Computed values

With DFT-r2SCAN, we obtain for rhombohedral WHfLi₂O₆ (R3) a highest piezoelectric coupling k² for thickness-longitudinal vibration of 8.9 %, a d_33,max of 12.5 pC/N, an e_33,max of 2.77 C/m2, a largest transverse piezoelectric stress coefficient e31,f of a film clamped in plane of 2.00 C/m2, a g_33,max of 34.4 mV m/N and a maximum piezoelectric energy-harvesting FOM (e31,f)²/(ε_0ε_r) of 11.9 GPa.